First-principles data

According to r2SCAN + SOC, Ca2AsH (P4/nmm, tetragonal) has a valence-band spin splitting of 0.00 meV, a spin-splitting parameter α of the valence band of 0.00 eV Å, a SOC-induced conduction-band spin splitting of 0.00 meV and a SOC-induced spin-splitting parameter α (conduction band) of 0.00 eV Å.
At the r2SCAN+U level, Bi2MgMnO6 (P2_1/c, monoclinic) shows a ΔEf of -1.86 eV per atom.
According to r²SCAN, Ac4O2S3F2 (P-3m1) has a ΔEf of -3.46 eV per atom.
According to HSE06, Sn3GeTe4 (P4/mmm, tetragonal) has a calculated electronic band gap of 0.00 eV.
At the r²SCAN level, CuGaAl6 (P4/mmm) shows a Bader partial charge averaged over Cu sites of -0.98 e, a Bader partial charge averaged over Ga sites of -0.90 e and a Bader partial charge averaged over Al sites of 0.31 e.
According to r2SCAN+rVV10, Y5Te5Se2 (C2/m, monoclinic) has an ε″ (interband, 0.5 eV) of 4.8, an ε″ (interband, 0.75 eV) of 4.4, an ε″ (interband, 1 eV) of 4.7, an ε″ (interband, 1.25 eV) of 3.3, an ε″ (interband, 1.5 eV) of 1.7 and an ε″ (interband, 2 eV) of 1.1.
According to r2SCAN+rVV10, tetragonal TiAl3(001)/fcc Cu(100), lattice match 2 has an interface separation energy of 3.40 J m-2, a smallest cross-interface atomic separation of 2.36 angstrom and a contact potential difference of -0.184 eV.
At the r2SCAN, against HSE06's band edges level, Rh on Ge's site in In4GeS4 (Pa-3) shows a position of the defect's donor level below E_CBM of 0.98 eV and a depth of the defect's deepest level from the nearer band edge of 0.98 eV.
At the r2SCAN + SOC level, MnRhSi (Pnma) shows a MCA constant of 0.26 MJ/m³, a magneto-crystalline anisotropy energy E_MCA of 0.069 meV per magnetic atom, a magnetic anisotropy field HK of 0.62 T, a magnetic hardness parameter √(K/(μ₀M_s²)) of 0.54, a theoretical (BH)_max of 228 kJ/m³ and a spin magnetization of 1.07 T.
According to r2SCAN+SOC, the (001) surface of Ta4Nb (I4/m) (9.8 Å film) has a calculated electronic band gap of 0.00 eV.
According to r2SCAN+rVV10, Sr2PaCl8 (C2/m, monoclinic) has an on-site magnetic moment m_Pa of 0.92 Bohr magnetons.
At the r²SCAN level, HfNi2Si2 (I4/mmm, tetragonal) (at 15 GPa) shows a lowest optical-branch frequency at the BZ center (negative for an imaginary mode) of 163.2 cm^-1.